* TiNiAl4 (Amm2): PBEsol volume of the conventional unit cell (Z = 2) 172.2 Å³
* triclinic MgTi₃V₅O₁₆ (#1): r2SCAN volume of the conventional unit cell (25 atoms) 269.8 Å³
* rhombohedral PbSrSTe (#160): HSE06 volume of the conventional unit cell (hexagonal axes) 378.6 Å³, number of atoms in the cell 12, volume per atom 31.55 Å³
* rhombohedral GaAlP₂ (#160): r²SCAN+rVV10 volume of the conventional unit cell (hexagonal axes) 243.5 Å³, number of formula units Z 3
* rhombohedral BaAl₂HfO₆ (#155): PBEsol volume of the conventional unit cell (hexagonal axes) 323.6 Å³, number of formula units Z 3
* Ba2HfZrO6 (P4/mmm): r2SCAN volume of the conventional unit cell 147.2 Å³, number of formula units Z 1
* orthorhombic Na₂AgCl₃ (#71): PBEsol volume of the conventional unit cell (Z = 2) 254.8 Å³
* MgNb2C (Cm): r²SCAN+SOC volume of the conventional unit cell (8 atoms) 128.1 Å³
* TaSi (Pnma): MS-B86bl volume of the conventional unit cell (Z = 4) 121.3 Å³
* tetragonal Ni₂Be₂Ga (#139): r2SCAN volume of the conventional unit cell 99.20 Å³, number of atoms in the cell 10
* rhombohedral ZrTaC₂ (#166): LDA volume of the conventional unit cell (hexagonal axes) 139.2 Å³, number of formula units Z 3, volume per atom 11.60 Å³
* tetragonal BaZnIn₂Al (#119): r2SCAN volume of the conventional unit cell 262.1 Å³, number of formula units Z 2
* tetragonal HfGeO₄ (#113): MACE-MPA-0 (machine-learned potential) volume of the conventional unit cell (Z = 2) 133.5 Å³, volume per atom 11.12 Å³
* orthorhombic Pt₆Pd₅Si (#65): PBEsol volume of the conventional unit cell 349.1 Å³, number of atoms in the cell 24
* Zr2NbAu (P4/mmm): PBEsol volume of the conventional unit cell (4 atoms) 77.30 Å³
* trigonal BaTa₂Se₆ (#162): TPSS volume of the conventional unit cell 281.1 Å³, number of atoms in the cell 9, volume per atom 31.23 Å³
* orthorhombic LiYPb (#62): r2SCAN volume of the conventional unit cell (Z = 4) 286.4 Å³, volume per atom 23.87 Å³
* tetragonal HfTiN₂O (#107): r2SCAN volume of the conventional unit cell 156.8 Å³, number of atoms in the cell 10
* orthorhombic BaPt₂Al (#62): r2SCAN volume of the conventional unit cell (16 atoms) 348.5 Å³, volume per atom 21.78 Å³
* tetragonal TiVAl₂ (#123): r2SCAN volume of the conventional unit cell (4 atoms) 60.09 Å³, volume per atom 15.02 Å³
* orthorhombic ordered Mg₀.₂₅Zn₀.₅Hg₀.₂₅S₀.₂₅Te₀.₇₅ (#38): r2SCAN volume of the conventional unit cell (16 atoms) 463.3 Å³
* orthorhombic InGa₂Al₂P₅ (#44): GFN1-xTB (tight binding) volume of the conventional unit cell 451.1 Å³, number of formula units Z 2, volume per atom 22.55 Å³
* GaSc3N4 (Pm): PBEsol volume of the conventional unit cell 101.4 Å³, number of atoms in the cell 8
* cubic K₂TaNbO₆ (#225): SevenNet-0 (machine-learned potential) volume of the conventional unit cell 528.9 Å³, number of formula units Z 4